Calculated properties

Formula	Space group	System	Method	Result	experimental value
Ni3ZnB2	C2/m, no. 12	-	r2SCAN	formation energy -0.29 eV/atom	-
Ba on AlP(001)	-	-	r2SCAN	interfacial energy per unit area (γ_int) -1.10 J m⁻²	-
Y6IrAg5	Cmmm, no. 65	-	r2SCAN	plasma frequency 3.98 eV; RMS Fermi velocity 4.63 ×10⁵ m/s; figure of merit ρ0λ 15.5 ×10⁻¹⁶ Ω m²; minimum unscreened plasma frequency 3.62 eV; maximum Drude plasma frequency 4.35 eV; ρ0λ along the best axis 13.7 ×10⁻¹⁶ Ω m²	-
Sr2Ti2O5	P4/mmm, no. 123	double counting: following, bands: r2scan, kelvin: 600, wavelength: 633	r2SCAN+DMFT at 600 K with no U on the anions	paramagnetic gap from the DMFT optics calculation 0.0 eV; DMFT reflectance at 633 nm 24 %; optical absorption coefficient α at λ = 633 nm (DMFT) 8.6 per μm; optical spectral weight ratio SW_DMFT/SW_band (0.5 eV cutoff) 83 %; α_sol (flat metal surface, DMFT) 71 %	-
Ruddlesden–Popper Cs2SnI2Cl2	-	-	r2SCAN+rVV10	principal component of the electric field gradient at the iodine site 18.4 ×10²¹ V/m²; ηQ(I) 0.00; magnitude of the I quadrupole coupling constant 306 MHz; highest zero-field quadrupole resonance frequency of the I nuclei 91.8 MHz; principal component of the electric field gradient at the chlorine site 10.0 ×10²¹ V/m²; ηQ(Cl) 0.18	-
interface between AuIn2 and Si (111)	-	-	r2SCAN	interfacial energy per unit area (γ_int) 0.70 J m⁻²	-
RbLaW2O8	C2/m, no. 12	W on the La site	DD-RSH-CAM	(+3/+2) defect level above the top of the valence band 3.54 eV; (+3/+2) defect level below the bottom of the conduction band 3.16 eV; (+2/+1) defect level above the top of the valence band 4.02 eV; (+2/+1) defect level below the bottom of the conduction band 2.68 eV; (+1/0) defect level above the top of the valence band 4.92 eV; donor ionization energy (+1/0) 1.78 eV	-
Ti4AgAu	P4/mmm, no. 123	-	r2SCAN	Re εr at 633 nm wavelength -1.3; dielectric loss factor ε″ at 633 nm wavelength 27	-
RbTlEr4Ta2W4O24	P-1	-	r2SCAN	G 24 GPa; E 63 GPa	-
Pd8Al2Sb	C2/m	-	r2SCAN	electronic density of states N(EF) with SO coupling 0.38 per eV per atom	-
InUI6	C2/m, no. 12	-	HSE06	calculated direct band gap 0.16 eV	-
Mg2Zr2Ag	I4/mmm, no. 139	-	r2SCAN	plasma frequency 4.39 eV; RMS Fermi velocity 4.99 ×10⁵ m/s; figure of merit ρ0λ 14.3 ×10⁻¹⁶ Ω m²; minimum unscreened plasma frequency 3.64 eV; maximum Drude plasma frequency 4.72 eV; ρ0λ along the best axis 12.0 ×10⁻¹⁶ Ω m²	-
K2CePa2Se6	C2/m, no. 12	-	r2SCAN+rVV10	magnetic moment on the cerium atom 1.08 μ_B; magnetic moment on the protactinium atom 1.20 μ_B	-
BaNb2O6	P-31m, no. 162	-	r2SCAN	E above hull 16 meV per atom; cohesive energy Ec 6.65 eV/atom; calculated density 4.95 g/cm3	BaNb2O6 (phase not stated): density 5.44 g/cm³
FeAl2TeO8	Cmmm	-	r2SCAN+U	highest lattice vibrational frequency 857 cm-1; ⟨ωph⟩ 466 cm-1; first-moment Debye temperature 895 K; largest gap in the vibrational density of states (VDOS) 0 cm-1; zero-point vibrational energy (ZPVE) 86.8 meV per atom; cV(298 K) 0.542 J/g·K	-
Y10Os2Br15	P-1, no. 2	-	r2SCAN+rVV10	minimum yttrium–osmium bond distance d_min 2.61 angstrom; minimum yttrium–bromine bond distance d_min 2.85 angstrom	-
Ni3Si on Ge(111)	-	-	r2SCAN with HSE06 band edges	Schottky barrier Φn 0.644 eV; Schottky barrier Φp 0.00876 eV	-
Bi3InS6	Cmc21	-	r2SCAN+rVV10	conduction-band effective mass 0.65 m0	-
CuMnGaSe3	Cm, no. 8	at 300 K	r2SCAN	intragranular κ_lat along the a axis (grain size 100 nm) 2.4 W/(m·K); κL along b in a single 100 nm grain 3.4 W/(m·K); κL along c in a single 100 nm grain 2.4 W/(m·K)	-
Ba2In15Bi2	R-3m	-	r2SCAN	D(EF) 0.44 per eV per atom	-
Ba4Ga2Te2S5	P4/mbm, no. 127	at 300 K	r2SCAN+rVV10	median mean free path Λ of thermal energy carriers 36 nm; median heat-carrier speed 2.1 km s⁻¹; median heat-carrier lifetime 14 ps	-
La2PdN2	I4/mmm	-	r2SCAN	B0 116 GPa	-
ZrTaC	Pmmn, no. 59	-	r2SCAN	C_abs/V of a small sphere in water (400–700 nm) 16 μm²/μm³; C_abs/V of a small sphere in water (700–1350 nm) 5.7 μm²/μm³	-
MnRuPdSn	I-4m2, no. 119	-	r2SCAN+SOC	magnetic anisotropy constant K 1.48 MJ/m³; MCA energy 0.58 meV per magnetic atom	-
YCu4Au3O12	Im-3, no. 204	-	r2SCAN	conduction-band effective mass 1.80 m0	-
CsPb2F5	I4/mmm, no. 139	-	r2SCAN+rVV10	electron density-of-states effective mass 0.78 m0; conduction band effective density of states Nc at room temperature 1.7e+19 cm^-3; energy offset of the second conduction band from the first 0.21 eV; hole effective mass 1.0 m0; m*_DOS,h 2.7 m0; NV (300 K) 1.1e+20 cm^-3	-
Sc3AuAl3Sn2	P-62m, no. 189	-	r2SCAN	electronic density of states N(EF) with SO coupling 0.68 per eV per atom	-
CaGeN2	I-42d	neutral Ca vacancy, Ca-rich	r2SCAN	defect formation energy without geometry optimisation 7.26 eV	-
hexagonal TaS2 (0001)/corundum-type Mg4Nb2O9 (0001) interface	-	-	r2SCAN+rVV10	closest atomic contact across the interface 2.71 angstrom; interface dipole 0.563 eV	-
Sc2Be2C2S	P63/mmc, no. 194	-	diffusion Monte Carlo on cohesion (with LDA's fixed nodes, against r2SCAN)	ΔE_coh (DMC − DFT) -0.20 eV/atom	-
Rb2MnCu2Te4	C2/m	(001) surface, 9.6 Å film	PBEsol	γ_surf 0.16 J m⁻²	-
ZrRh2Zn	Fm-3m, no. 225	-	r2SCAN	average Zr Bader charge 1.71 e; average Rh Bader charge -0.97 e; average Zn Bader charge 0.22 e	-